{"formula": "NaMo6Cl13", "sg": "#2", "xc": "r2SCAN+U+rVV10", "magnetic moment per atom [μB/atom]": 0.0}
{"formula": "MnFe3CoAs4", "sg": "#8", "xc": "r2SCAN", "remark": "the magnetic order is undecided", "magnetic moment per atom [μB/atom]": 1.2}
{"formula": "Rb4La3NpSe8", "sg": "#166", "xc": "r2SCAN+rVV10", "magnetic moment per atom [μB/atom]": 0.2}
{"formula": "BaSr2CaZn", "sg": "#123", "xc": "r2SCAN", "magnetic moment per atom [μB/atom]": 0.0}